DFT results

Be2Cd2S3Se (R3m)
functional: DFT-PBEsol
bulk modulus: 69 GPa

chalcopyrite copper indium sulfide (I-42d)
functional: r2SCAN+rVV10
mass density: 4.81 g/cm³
energy relative to competing phases: -34 meV atom⁻¹
cohesive energy of the solid: 3.85 eV/atom
experiment: density = 4.75 g/cm³ (chalcopyrite)

Mg2Hg3Zn3Te8 (P3m1)
functional: DFT-PBEsol
remark: without LO-TO splitting
highest optical phonon frequency at Γ: 277 cm-1

PdPtSi (Pnma)
functional: DFT-r2SCAN
density of states at the Fermi level with spin-orbit coupling: 0.18 per eV per atom

Sr2HgO3 (R-3m)
functional: SCAN+rVV10
calculated direct gap E_g,dir: 2.909 eV

melt-quenched amorphous SiLaON (27.9 at.% Si, 8.8 at.% La, 51.9 at.% O and 11.4 at.% N)
functional: r2SCAN+rVV10
remark: a learned potential made the glass
amorphous limit of thermal conductivity (Cahill–Pohl) at 300 K: 0.99 W/(m K)
high-temperature amorphous limit of thermal conductivity (Cahill–Pohl): 1.1 W/(m K)
longitudinal sound velocity v_l: 5.45 km/s
v_T: 3.14 km/s

F7Pd2Rb3 (I4/mmm)
functional: r2SCAN shifted to the HSE06 gap
E_onset (direct absorption, α = 1/μm): 3.96 eV
calculated absorption threshold measured from the band-gap energy: 0.17 eV
E_onset (direct absorption, α = 10/μm): 3.96 eV
direct-transition absorption coefficient α(589 nm): 0.00 per μm
ideal solar conversion efficiency of a 0.5 micron thick PV cell without phonon-assisted absorption: 0.0 %

Sc5PdGa2 (I4/mcm)
functional: DFT-r2SCAN
perceptual lightness L*: 76
a* (CIELAB colour): 3
CIELAB b*: 14
colour coordinate C* (CIELAB): 14

Ca2Cu(Te2O4F2)(TeO3)2 (P-1)
functional: r2SCAN+U
modulus of the copper nuclear quadrupole coupling e²Qq/h: 45.7 MHz
frequency of the uppermost Cu NQR line: 22.9 MHz
EFG tensor eigenvalue V_zz for F: 11.5 ×10²¹ V/m²
fluorine electric field gradient (EFG) asymmetry parameter: 0.18

alpha-uranyl hydroxide
functional: r2SCAN+rVV10
rms displacement u_rms of H along [100] at T = 298 K: 0.156 Å
H rms displacement from equilibrium along b, ⟨u_b²⟩^(1/2), at 298 K: 0.118 Å
√⟨u_c²⟩ of H at 298 K: 0.169 Å

EuO6RuSr2 (P2_1/c)
functional: DFT-r2SCAN
ΔE_hull: 0.0 meV atom⁻¹
cohesive energy of the solid: 5.44 eV/atom
mass density: 6.22 g/cm³

Cs2LiNp3S8 (P1)
functional: r2SCAN+rVV10
ΔE_hull: 75 meV atom⁻¹
cohesive energy of the solid: 4.70 eV/atom
mass density: 4.62 g/cm³
formation energy with SOC: -1.663 eV/atom

Ag2ZnSnS4(001) deposited on SiS2(010)
functional: r2SCAN+rVV10 with HSE06 band edges
valence band discontinuity ΔE_v (positive if higher in Ag2ZnSnS4): 1.86 eV
conduction band discontinuity ΔE_c (positive if higher in Ag2ZnSnS4): -0.695 eV

melt-quenched amorphous lanthanum silicon hafnium oxide (La0.58Si0.24Hf0.18O1.71)
functional: r2SCAN+rVV10
remark: a learned potential made the glass
ρ: 6.101 g/cm³
modulus of elasticity in tension: 91.026 GPa
cation coordination number (mean): 6.211
mean bond length ⟨d⟩: 2.301 Å
per-atom formation energy: -3.611 eV/atom

AcAg4Cd2 (I4/mmm)
functional: DFT-r2SCAN
occupation n_6d per Ac atom: 2.8
centre of gravity of the occupied Ac 6d states with respect to the Fermi energy: -2.46 eV
occupation n_5f per Ac atom: 0.5
centre of gravity of the occupied Ac 5f states with respect to the Fermi energy: -2.81 eV
occupation n_4d per Ag atom: 9.8
centre of gravity of the occupied Ag 4d states with respect to the Fermi energy: -5.07 eV

NbRh6W (P-6m2)
functional: DFT-r2SCAN
average Bader volume of Nb: 11.8 Å^3
average Bader volume of W: 13.3 Å^3
average Bader volume of Rh: 14.8 Å^3

C8H10N2OS (P-1)
functional: r2SCAN+rVV10 shifted to the HSE06 gap
589 nm refractive index for polarization 45° off the c-axis: 1.62
refractive index at 589 nm in a direction 39° from the b axis: 1.85
589 nm refractive index for polarization 49° off the c-axis: 2.07

C10H24CuN4O14 (P-1)
functional: r2SCAN+rVV10
saturation magnetisation μ_0M_s: 0.026 T

FeIr4Rh2Ru (P4/mmm)
functional: DFT-r2SCAN
E_f: -0.03 eV/atom

As4AtFrO6 (P6/mmm)
functional: r2SCAN+rVV10
distance between the nearest arsenic and oxygen atoms: 1.81 Å
distance between the nearest francium and oxygen atoms: 3.33 Å
distance between the nearest arsenic and astatine atoms: 3.66 Å

C10H11N3O5 (P-1)
functional: r2SCAN+rVV10
occupation n_2p per N atom: 3.2
VBM-referenced center of mass of the occupied N 2p partial DOS: -5.75 eV

melt-quenched amorphous C:H (22 at.% H, density 1.914 g/cm³)
functional: r2SCAN+rVV10
remark: a learned potential made the glass; this method failed its lab check; its conductivities tend to be low
thermal conductivity at 300 K from Allen-Feldman theory: 1.35 W/(m K)
thermal diffusivity a (T = 300 K): 0.803 mm²/s

cubic tin dioxide (Pa-3)
functional: DFT-r2SCAN
square root of the per-axis mean-square displacement (MSD) of Sn at 0 K: 0.030 Å
square root of the per-axis mean-square displacement (MSD) of O at 0 K: 0.052 Å

Cu2Nb8O21 (C2/m), holes
functional: HSE06 + SOC
remark: The holes are so heavy that they may hop rather than move in bands, which the calculation assumes
thermopower at 600 K for a doping level of 1e+18 cm⁻³: 806 uV/K
thermopower at 600 K for a doping level of 1e+19 cm⁻³: 607 uV/K
thermopower at 600 K for a doping level of 1e+20 cm⁻³: 408 uV/K
thermopower at 600 K for a doping level of 1e+21 cm⁻³: 205 uV/K